Sr4AuZn3 in Pmm2 | r²SCAN | total spin moment per formula unit 0.00 μB
tetragonal titanium tin oxide (TiSn₂O₄) in P4₂/mbc, tetragonal | r2SCAN+rVV10 | net moment 0.00 μB/formula unit
NaNi3BiS2 in R-3m | r2SCAN+rVV10 | magnetic moment per formula unit 0.00 μB
CuAu-type InGaAs₂ | r²SCAN | net magnetic moment 0.00 μB per formula unit
tetragonal barium gold scandium oxide (Ba₂AuScO₄) in P4/mmm, tetragonal | r²SCAN | magnetic moment 0.00 μB per formula unit
orthorhombic KNbSiO₅ in Imm2, orthorhombic | r²SCAN | magnetic moment 0.00 μB per formula unit
trigonal Ir-Co-Ni compound IrCo₅Ni₄ in P3m1, trigonal | TM (remark: another spin order may be lower) | total magnetic moment 11.55 μB/formula unit
alpha-manganese monoselenide | LDA (VWN) (remark: not the ground state) | total spin moment per formula unit 4.48 μB
monoclinic lithium neodymium tungsten oxide (LiNd₂WO₆) in P2₁/c, monoclinic | GGA-PBE (remark: 4f moments left out) | net magnetic moment per f.u. 1.0 μ_B
PbRhPuO6 in P-31c | r²SCAN | net moment per formula unit 0.00 μB
BaSrLuTaO6 in I-4 | r²SCAN | net magnetic moment 0.00 μB per formula unit
hexagonal Hf-Zr-Ga compound Hf₂Zr₃Ga₃ in P6₃/mcm, hexagonal | r²SCAN | net moment 0.00 μB/formula unit
L10 iron platinum | r²SCAN | total magnetic moment per formula unit 3.6 μB
orthorhombic Sb₂TeSe₅ in Cmcm, orthorhombic | r2SCAN+rVV10 | total spin moment 0.00 μB/formula unit
Sc2TcRu in Fm-3m | GGA-PBEsol | net magnetic moment 0.00 μB/formula unit
monoclinic iron aluminum gallium boride (Fe₆Al₂GaB₆) in C2/m, monoclinic | r²SCAN (remark: another spin order may be lower) | total spin moment 8.87 μB/formula unit
Fe3CoPt2Ni2 in Pmmm | GGA-PBEsol (remark: another spin order may be lower) | total magnetic moment 11.82 μB per formula unit
hexagonal yttrium scandium telluride (YSc₂Te₃) in P6₃/mmc, hexagonal | r²SCAN | magnetic moment 0.56 μB per formula unit
tetragonal Sc-Ga-Al compound ScGaAl₂ in P4/mmm, tetragonal | r²SCAN | net magnetic moment per f.u. 0.00 μ_B
Ho2O2Se in P-3m1 | GGA-PBEsol (remark: other calculations of this phase find no net moment) | net magnetic moment per f.u. 7.99 μ_B
cubic sodium copper hydride (NaCuH₃) in Pm3̄m, cubic | GGA-PBE | total spin moment 0.00 μB per formula unit
tetragonal Mn-Ni compound Mn₂Ni₃ in I4/mmm, tetragonal | GGA-PBEsol (remark: not the ground state; doubtful: it relaxed to a cell whose proportions differ from the given one's by over 8%) | magnetic moment 7.8 μB/formula unit
orthorhombic cesium monoxide in Pnnm, orthorhombic | r²SCAN | total magnetic moment 0.00 μB per formula unit
rhombohedral Sc₄CoZnAlGa in R3m, rhombohedral | r²SCAN (remark: another spin order may be lower) | magnetic moment 0.70 μB per formula unit
cubic cesium rubidium fluoride (CsRb₃F₃) in Pm3̄m, cubic | r²SCAN | total magnetic moment per formula unit 0.81 μB
trigonal Cs-Li-Pr-Bi compound Cs₄Li₂Pr₄Bi₅ in P3̄m1, trigonal | r²SCAN (remark: 4f moments left out) | magnetic moment per formula unit 0.90 μB
double perovskite Sr₂ZnMoO₆ in I4/m, tetragonal | r2SCAN+rVV10 | total spin moment 0.00 μB/formula unit
triclinic C₁₄H₈Fe₂N₆O₄S₄ in P1̄, triclinic | LDA+U (remark: other calculations of this phase find no net moment) | net moment 2.00 μB/formula unit
orthorhombic Be₂SeS in Pna2₁, orthorhombic | r²SCAN | magnetic moment per formula unit 0.00 μB
orthorhombic lithium copper oxide (Li₅CuO₃) in Cccm, orthorhombic | r²SCAN | net moment 0.00 μB/formula unit
orthorhombic yttrium osmium carbide (Y₂OsC₂) in Pnma, orthorhombic | r²SCAN | net magnetic moment 0.00 μB per formula unit
tetragonal Rh-Pt-Zn compound RhPt₂Zn in I4/mmm, tetragonal | optPBE-vdW | net magnetic moment 0.45 μB per formula unit